When SrThIr4 (space group No. 216) is calculated with DFT (r2SCAN), the volume of the conventional unit cell is 451.9 Å³ and the number of atoms in the cell is 24.

When Cd2B2O5 (space group No. 34) is calculated with DFT (r2SCAN), the volume of the conventional unit cell (18 atoms) is 209.9 Å³.

When LiScSiO4 (space group No. 62) is calculated with DFT (r2SCAN), the volume of the conventional unit cell is 298.8 Å³ and the number of atoms in the cell is 28.

When NaLi10Ca4NbSi4S20 (space group No. 23) is calculated with r²SCAN+rVV10, the volume of the conventional unit cell (80 atoms) is 1560 Å³.